Computed values

| compound | symmetry | case | theory | remark | result |
|---|---|---|---|---|---|
| YAsS | P4/nmm | - | r2SCAN | - | mean Bader charge on yttrium atoms 1.94 e; mean Bader charge on arsenic atoms -0.57 e; mean Bader charge on sulfur atoms -1.37 e |
| Ti2GeO6 | P42/mnm | - | r2SCAN+SOC | - | intrinsic carrier concentration n<sub>i</sub> at T = 900 K 3.8e+15 cm^-3 |
| I4/mmm Dy2O2Te(103) on P4mm BaTiO3(110) | - | - | r2SCAN+rVV10 with HSE06 band edges | 4f levels left out | valence band lineup (Dy<sub>2</sub>O<sub>2</sub>Te measured from BaTiO<sub>3</sub>) 2.58 eV; conduction band lineup (Dy<sub>2</sub>O<sub>2</sub>Te measured from BaTiO<sub>3</sub>) 0.964 eV |
| Sn<sub>5</sub>S<sub>3</sub>Te<sub>2</sub> | C2/m | - | optB88-vdW | - | E<sub>f</sub> -0.44 eV/atom |
| HfTaF6 | Fm-3m | - | HSE06 | doubtful: a missing or small moment may come from starting with too little spin, or none | computed energy band gap 0.00 eV |
| monoclinic Ga2SSeTe | Cc | - | HSE06 | - | computed direct band gap 1.95 eV; bandgap calculated with spin–orbit coupling (SOC) 1.85 eV; computed smallest direct gap including spin–orbit coupling (SOC) 1.85 eV |
| ordered inverse spinel Zn<sub>2</sub>TiO<sub>4</sub> | - | titanium vacancy defect, in the growth that favours it most | r2SCAN with HSE06 band edges | further charges may be stable | formation energy at the VBM for charge state -3 10.82 eV; formation energy at the VBM for charge state -4 12.98 eV |
| intermetallic Sc<sub>3</sub>Ir<sub>2</sub>Zn | P4/mmm | - | r2SCAN | - | stiffness coefficient c<sub>11</sub> 234 GPa; stiffness coefficient c<sub>12</sub> 88.6 GPa; stiffness coefficient c<sub>13</sub> 93.1 GPa; stiffness coefficient c<sub>33</sub> 177 GPa; stiffness coefficient c<sub>44</sub> 84.9 GPa; stiffness coefficient c<sub>66</sub> 76.0 GPa |
| SnGeO<sub>3</sub> | R-3 | - | r2SCAN | - | electron mass m* in the basal (ab) plane 0.81 m_e; electron effective mass along c 0.48 m_e |
| Ac3NpO6Cl3 | P63/m | - | r2SCAN | - | E<sub>f</sub> -3.41 eV/atom |
| sodium silver telluride NaAgTe | Pnma | (013)-oriented surface | r2SCAN+rVV10 | - | surface energy γ 0.48 J/m^2 |
| rubidium silver neptunium sulfide Rb<sub>3</sub>AgNp<sub>2</sub>S<sub>6</sub> | C2/m | - | r2SCAN+rVV10 | - | electron DOS effective mass 12 m_e; N<sub>C</sub> (300 K) 1.1e+21 cm^-3; energy offset of the next same-spin conduction band 0.02 eV; hole effective mass m<sub>h</sub>* 7.4 m_e; density-of-states mass m<sub>d</sub>* for holes 8.5 m_e; N<sub>v</sub> at room temperature 6.3e+20 cm^-3 |